DFT results

With rev-vdW-DF2, we obtain for PdZn$_{5}$(110) surface (space group Amm2) (3.5 Å film) (remark: doubtful: it includes the strain energy of another functional's geometry) an E$_{surf}$ of 1.02 J/m².
With r2SCAN+rVV10, we obtain for ordered Hg$_{0.5}$Zn$_{0.5}$Se (space group P$\bar{4}$m2) a modulus of elasticity in shear of 19 GPa and an elastic modulus of 51 GPa.
With r2SCAN+rVV10 with HSE06 band edges, we obtain for a Se vacancy in CdGaSbSe (space group R3m) (in the growth that favours it most) a defect formation energy E^f for a mid-gap Fermi level of 1.38 eV.
Calculations on Zr3Ir2PtAl3 (space group P-62m) with r²SCAN yield a L* (CIELAB colour) of 80, an a* of -2, a color parameter b* of 5 and a CIE 1976 a,b chroma of 6.
Calculations on HfTaMo (space group I4mm) with r²SCAN yield a minimum Ta–Mo interatomic distance of 2.72 angstrom and a minimum Hf–Mo interatomic distance of 2.89 angstrom.
Calculations on monoclinic NiP$_{2}$ (space group C2/c) (at 300 K) with r²SCAN yield a median mean free path of heat-carrying phonons of 120 nm, a thermal-conductivity-weighted median phonon group velocity of 4.0 km s⁻¹ and a thermal-conductivity-weighted median phonon lifetime of 26 ps.
With HSE06+D3, we obtain for BiGa$_{2}$S$_{4}$ (space group P4/nnc) a computed band gap E$_{g}$ of 3.25 eV.
Calculations on GeNb$_{4}$Se$_{8}$ (space group P6$_{3}$/mmc) with r²SCAN yield a zz component of the Ge electric-field-gradient tensor in its principal axis system of 0.86 ×10²¹ V/m², a (V$_{xx}$ − V$_{yy}$)/V$_{zz}$ at the Ge site of 0.00, a Ge quadrupolar coupling magnitude of 4.05 MHz and a Ge NQR frequency ν$_{NQR}$ (highest line) of 0.675 MHz.
Calculations on Ni$_{3}$Ru$_{2}$Ir$_{4}$ (space group C2/m) with r²SCAN yield an interband ε$_{2}$ at 3 eV of 20 and an interband ε$_{2}$ at 5 eV of 6.4.
Calculations on CsC$_{8}$ (space group P6/mmm) with r²SCAN yield a ΔH$_{f}$ of -0.08 eV atom⁻¹. Experiment gives CsC8 (phase not stated) a formation enthalpy of -20.2 kcal/mol (298 K).
With r2SCAN+rVV10, we obtain for CHCuN$_{7}$ (space group P2$_{1}$2$_{1}$2$_{1}$) an energy above the ground-state hull of 435 meV/atom, an E$_{coh}$ of 4.43 eV atom⁻¹ and a density of 2.47 g cm⁻³.
With PBEsol+D3, we obtain for Ga5AlN5As (space group P3m1) an average volume per atom of 13.0 A^3/atom.
With r²SCAN, we obtain for Ni$_{8}$AlP$_{2}$ (space group Immm) a minimum Ni–P interatomic distance of 2.24 angstrom and a minimum Ni–Al interatomic distance of 2.39 angstrom.
With r2SCAN+rVV10, we obtain for SrTe2F10 (space group C2/c) a stiffness matrix element C$_{44}$ of 19.6 GPa, a stiffness matrix element C$_{55}$ of 21.4 GPa, a stiffness matrix element C$_{66}$ of 12.1 GPa, a stiffness matrix element C$_{15}$ of -2.2 GPa, a stiffness matrix element C$_{25}$ of -1.5 GPa and a stiffness matrix element C$_{35}$ of 8.4 GPa.
Calculations on Sc$_{2}$TiRh$_{3}$ (space group P4/mmm) with r²SCAN yield a N_3d(E$_{F}$) of Sc in states/(eV·Sc atom) of 0.37, a N_3d(E$_{F}$) of Ti in states/(eV·Ti atom) of 1.23 and a N_4d(E$_{F}$) of Rh in states/(eV·Rh atom) of 0.46.
Calculations on Mg$_{2}$ZnBN$_{3}$ (space group P6$_{3}$/mmc) with AM05 yield a ΔH$_{f}$ of -0.80 eV atom⁻¹.
With r2SCAN+rVV10, we obtain for ordered Mg$_{0.25}$Hg$_{0.75}$Te (space group P$\bar{4}$3m) a modulus of elasticity in shear of 13 GPa and an elastic modulus of 36 GPa.
Calculations on MgNiIn$_{4}$(132) surface (space group Cmcm) (no spin) with r²SCAN (remark: perhaps lowered by a distortion) yield an E$_{surf}$ of 0.65 J/m².
With r²SCAN, we obtain for La$_{3}$InO$_{6}$ (space group Cmc2$_{1}$) a Kurtz–Perry effective second-harmonic generation coefficient d$_{KP}$ of 1.06 pm/V, a max. d$_{SHG}$ (all polarizations parallel) of 2.30 pm/V and a Miller's delta of 0.032 pm/V.
Calculations on Zr$_{2}$NiP (space group P2$_{1}$/m) with r²SCAN (remark: without LO-TO splitting) yield a maximum zone-center phonon frequency (no LO-TO splitting) of 351 cm^-1.
Calculations on mobile holes (h⁺) in ilmenite-type LiAsO$_{3}$ with HSE06+SOC yield a Seebeck coefficient at 300 K and a carrier concentration of 1e+18 cm⁻³ of 803 μV/K, a Seebeck coefficient at 300 K and a carrier concentration of 1e+19 cm⁻³ of 604 μV/K, a Seebeck coefficient at 300 K and a carrier concentration of 1e+20 cm⁻³ of 407 μV/K and a Seebeck coefficient at 300 K and a carrier concentration of 1e+21 cm⁻³ of 216 μV/K.
With r2SCAN with HSE06 band edges, we obtain for a Sr vacancy in SrAl$_{2}$GeO$_{6}$ (space group C2/c) (remark: further charges may be stable) a ZPL energy for electron capture by the -1 charge state of 3.45 eV, a Franck–Condon shift for electron capture at charge -1 of 1.33 eV, a mean phonon energy E$_{ph}$ for capture of an electron by the -1 charge state of 66 meV, a lower-bound Huang-Rhys factor for capture of an electron by the defect with charge -1 of 20.1, a classical electron capture barrier for charge state -1 of 0.84 eV and a PL peak position for radiative electron capture by the -1 charge state of 2.12 eV.
With r2SCAN with HSE06 band edges, we obtain for substitutional Er on the Te site in SnTe$_{3}$O$_{8}$ (space group Ia$\bar{3}$) (in the growth that favours it most) (remark: further charges may be stable) a defect formation energy E^f for a mid-gap Fermi level of 1.79 eV.
Calculations on MgAg$_{3}$(0001) surface (space group P6$_{3}$/mmc) (4.7 Å film) with r2SCAN+SOC (remark: doubtful: it includes the strain energy of another functional's geometry) yield an E$_{surf}$ of 0.87 J/m².